Calculated properties

Sr<sub>4</sub>Hf<sub>3</sub>O<sub>10</sub> (strontium hafnium oxide) (space group I4/mmm), (110) biaxial strain, ε = -1% by DFT-HSE06 → calculated minimum direct band gap 5.498 eV